[r2SCAN meta-GGA] Ni4 Pt3 V2 in C2/m, #12: mean Bader charge (V) = 1.30 e, mean Bader charge (Ni) = -0.04 e, mean Bader charge (Pt) = -0.81 e
[DFT-LDA] Au1 Cu1 Hf1 Zn1 in F-43m, #216, (110) surface, thickness t = 8.9 Å (remark: doubtful: it includes the strain energy of another functional's geometry): surface energy = 2.24 J/m2
[r2SCAN+U shifted to the HSE06 gap] Cu2MnPaO6 in P1: onset of direct absorption at 1 per μm = 3.06 eV, calculated onset above band gap = 0.10 eV, onset of direct absorption at 10 per μm = 3.10 eV, direct absorption at 589 nm = 0.00 per μm, efficiency of an ideal solar cell 0.5 μm thick by direct absorption = 3.8 %
[r2SCAN+rVV10] Nb1 Se4 Ti1 in P2/m, #10: elastic constant (C11) = 128 GPa, elastic constant (C12) = 27.6 GPa, elastic constant (C13) = 10.8 GPa, elastic constant (C22) = 129 GPa, elastic constant (C23) = 11.1 GPa, elastic constant (C33) = 43.8 GPa
[r2SCAN shifted to the HSE06 gap] Li6ZnBr8 in Fm-3m: onset of direct absorption at 10 per μm = 6.20 eV, direct absorption at 589 nm = 0.00 per μm, efficiency of an ideal solar cell 0.5 μm thick by direct absorption = 0.0 %
[r2SCAN+rVV10] Ba8Bi4H2O in I4/mmm: electron density of states mass = 0.33 m_e, effective density of conduction states at 300 K = 4.8e+18 per cm³, distance to the next conduction band = 0.05 eV, hole mass = 0.40 m_e, hole density of states mass = 1.0 m_e, effective density of valence states at 300 K = 2.6e+19 per cm³
[r2SCAN meta-GGA] SrGdSi4N7 in P63mc: energy above hull = 26 meV/atom, cohesive energy = 5.89 eV/atom, density = 4.84 g/cm³
[r2SCAN meta-GGA] Au4 Cs1 Li2 in P4/mmm, #123: density = 10.08 g/cm³, cohesive energy = 2.90 eV/atom, states at Fermi level = 0.221 per eV per atom
[HSE06+BSE] M'-yttrium tantalate in P2/c, #13, +3.6% [100]/[010] shear strain: binding energy of the lowest direct exciton = 1.082 eV, energy of the lowest bright exciton = 5.499 eV, refractive index at 589 nm with excitons = 2.183
[r2SCAN with HSE06 band edges] B1 K1 Na2 O3 in Pmmn, #59, silicon substituting for boron, under the most favorable growth conditions for the defect: formation energy with Fermi level at valence band top (charge +1) = -0.56 eV, formation energy with Fermi level at valence band top (charge 0) = 1.79 eV, formation energy with Fermi level at valence band top (charge -1) = 5.73 eV
[r2SCAN meta-GGA] Ac1 B3 Ca4 O10 in Cm, #8: electron density of states mass = 0.58 m_e, effective density of conduction states at 300 K = 1.1e+19 per cm³, distance to the next conduction band = 0.63 eV, hole mass = 2.2 m_e, hole density of states mass = 2.3 m_e, effective density of valence states at 300 K = 8.6e+19 per cm³
[PET-MAD-S 1.6 (machine-learned potential)] Bi3 P1 Pd8 in Cm, #8 (remark: doubtful: it relaxed to a cell whose proportions differ from the given one's by over 8%): transverse speed of sound in a polycrystal = 1.235 km/s, elastic Debye temperature = 159.0 K
[r2SCAN meta-GGA] Ir8 La3 Sc1 in R3m, #160: electrons per atom (filled shells, Ir 5d) = 7.9, band centre from the Fermi level (filled shells, Ir 5d) = -2.83 eV
[DFT (PBEsol)] LaCrSi2 in Cmcm (remark: not the ground state): formation energy = -0.51 eV/atom
[r2SCAN+rVV10] YPS4 (yttrium thiophosphate) in P-1, #2: mean Bader charge (Y) = 2.04 e, mean Bader charge (P) = 1.61 e, mean Bader charge (S) = -0.91 e
[r2SCAN meta-GGA] Al5 Ni1 in I4/mcm, #140: interband ε2 (3 eV) = 21, interband ε2 (5 eV) = 5.8
[r2SCANh] La2 O9 Ti3 in C2/m, #12: volume = 12.4 Å³/atom
[DFT-LDA] I2 S2 Zr1 in C2/m, #12: hole mass (harmonic mean over directions) = 2.137 m_e
[r2SCAN meta-GGA] Al1 Cu2 Pt2 Ti2 Zn1 in P-4m2, #115: elastic constant (C11) = 265 GPa, elastic constant (C12) = 97.1 GPa, elastic constant (C13) = 168 GPa, elastic constant (C33) = 193 GPa, elastic constant (C44) = 80.7 GPa, elastic constant (C66) = 11.3 GPa
[HSE06 + spin-orbit coupling] Li2Ti3O7 in P21/m, electrons: Seebeck coefficient at 600 K (doping 1e+18 per cm³) = -737 μV/K, Seebeck coefficient at 600 K (doping 1e+19 per cm³) = -538 μV/K, Seebeck coefficient at 600 K (doping 1e+20 per cm³) = -341 μV/K, Seebeck coefficient at 600 K (doping 1e+21 per cm³) = -154 μV/K
[r2SCAN meta-GGA] Ag2 Au1 Ca2 in C2/m, #12: colour CIELAB (L*) = 83, colour CIELAB (a*) = -2, colour CIELAB (b*) = 1, colour CIELAB (C*) = 3
[r2SCAN+D3] scheelite-type calcium molybdate: static dielectric constant = 10.8 [experimental value: static permittivity 9.5 (ceramic, microwave, sintered with Y2O3-Li2O aid at 775 C)]
[r2SCAN+rVV10 with HSE06 band edges] PbTiO3(110) [Pm-3m] contacted by Pt(110) [Fm-3m], lattice match 4 (remark: this method failed a lab check: a barrier's change between two metals on one substrate): electron barrier = 0.767 eV, hole barrier = 1.94 eV
[r2SCAN meta-GGA] Os1 Y3 in Pnma, #62, elements: metals: energy of the cheapest swap of two unlike atoms = 4.24 eV
[r2SCAN meta-GGA] glassy Zr-Ti-N (18 at.% Ti and 10 at.% N, balance Zr) (remark: a learned potential made the glass; some cells are partly ordered; not converged): thermopower at 300 K = 2.1 μV/K
[r2SCAN with HSE06 band edges] MgCd2ZnO4 in Imma, Cd vacancy, site 4a at 0 0 0: transition level above valence band (-1/-2) = 0.55 eV, transition level below conduction band (-1/-2) = 1.37 eV
[HSE06 hybrid DFT] Br7 Mn3 S1 in P3, #143: sizes of the largest moments within atomic spheres (Mn) = 3.98 μB, sizes of the largest moments within atomic spheres (S) = 0.41 μB
[N12-SX] Pb1 Sn1 Te2 in P4/mmm, #123, (001) in-plane biaxial strain of -1.5%: calculated band gap = 0.29 eV
[r2SCAN meta-GGA] Ca2 Mg3 Rh2 in C2/m, #12: states at the Fermi level = 0.48 per eV per atom
[HSE06 hybrid DFT] O8 P2 Sn1 Zr1 in C2/m, #12: electronic permittivity = 3.31, refractive index = 1.82, birefringence = 0.085, reflectance below the gap = 0.084, electronic polarisability = 17.5 Å³ per formula unit
[r2SCAN+rVV10] Br3 Cl1 Rb2 Sn1 in Immm, #71: energy above hull = 65 meV/atom, cohesive energy = 3.11 eV/atom, density = 3.49 g/cm³, formation energy with spin-orbit coupling = -1.547 eV/atom
[r2SCAN meta-GGA] Sc3ZrGaSi2Te in Cmcm, (010) surface: surface energy = 0.09 J/m2